DFT results

| crystal | symmetry | method | remark | result |
|---|---|---|---|---|
| CsZn4PAs2 | P4/mmm | N12 | - | unit cell volume (Z = 1) 174.4 Å³ |
| MgZn7S8 | Pm | SevenNet-l3i5 (machine-learned potential) | - | cell volume V (16 atoms) 330.0 Å³ |
| FeRhAsBi | P3m1 | PET-OMat-S (machine-learned potential) | not the ground state | unit cell volume 74.84 Å³; number of atoms in the cell 4; volume per atom 18.71 Å³ |
| NbWS4 | Cm | GFN1-xTB (tight binding) | - | unit cell volume (12 atoms) 195.7 Å³; volume per atom 16.30 Å³ |
| ZnAg2SiSe2S2 | No. 5 | DFT (r2SCAN) | - | cell volume (16 atoms) 357.7 Å³; volume per atom 22.36 Å³ |
| Mg3SbN | No. 194 | DFT (r2SCAN) | - | unit cell volume (10 atoms) 178.4 Å³ |
| MoIrRh3Ni3 | P-4m2 | MACE-MPA-0 (machine-learned potential) | - | unit cell volume 106.4 Å³; number of atoms in the cell 8 |
| LaCs2IO6 | No. 225 | DFT (PBE) | - | unit cell volume 679.2 Å³; number of atoms in the cell 40; volume per atom 16.98 Å³ |